First-principles data

| compound | symmetry | functional | magnetic polarization J [T] | spin polarization P at the Fermi energy [%] |
|---|---|---|---|---|
| Fe4Ni5Rh4 | No. 87 | DFT-r2SCAN | 1.44 | -24 |